Simulation summary

formula	space group	method	remark	result	experimental value
RuCrO4	No. 109	r2SCAN+U	-	enthalpy of formation -1.70 eV atom⁻¹	-
Ba2CoOsO6	C2/m	r2SCAN	the magnetic order is undecided	max. atomic moment 2.69 Bohr magnetons; magnetization 0.00 T	-
PdLaO3	No. 148	r2SCAN	-	mass per unit volume 6.83 g cm⁻³; E_hull (compound itself excluded from the hull) 310 meV/atom; atomisation energy per atom 5.19 eV atom⁻¹; total density of states (TDOS) at EF 0.06 per eV per atom	-
In2GaP3	No. 156	PBEsol	without LO-TO splitting	top zone-centre optical mode 356 cm-1	-
cubic NiP2	No. 205	PBEsol	-	mass per unit volume 5.10 g cm⁻³; total density of states (TDOS) at EF 0.11 per eV per atom	density = 4.7 g/cm³ (pyrite)
HgZn3S2Se2	Cm	r2SCAN	-	enthalpy of formation -0.71 eV atom⁻¹	-
Ni2Pt3Fe5	No. 123	PET-OMat-S (machine-learned potential)	-	enthalpy of formation -0.14 eV atom⁻¹	-
CF5Cl	No. 6	rev-vdW-DF2	-	enthalpy of formation -1.47 eV atom⁻¹	-